* lithium monouranate (Li$_{2}$UO$_{4}$) (space group Pbam), temperature: 300: r2SCAN meta-GGA phonon mean free path at 50% cumulative lattice thermal conductivity at room temperature (BTE, r2SCAN) 29.0 nm